Computed values

Formula  Space group  Theory  Result
SnReSSe₃  P3m1, No. 156  PBE+D3(BJ)  unit cell volume 129.4 Å³; number of formula units Z 1; volume per atom 21.56 Å³
Sr₂Pd₂Ag₃  C2/m, No. 12  r²SCAN  cell volume V 316.7 Å³; number of atoms in the cell 14; volume per atom 22.62 Å³